First-principles data

CuAlSiSe4 [#82]
functional: r²SCAN
electron effective mass m*: 0.95 m₀

smithsonite (ZnCO3) [R-3c]
functional: vdW-DF2
electron effective mass m*: 0.64 m₀

CsRbAu4P2 [#119]
functional: r2SCAN+rVV10
electron effective mass m*: 0.26 m₀

C11H13NO3 [#4]
functional: r2SCAN+rVV10
electron effective mass m*: 15.00 m₀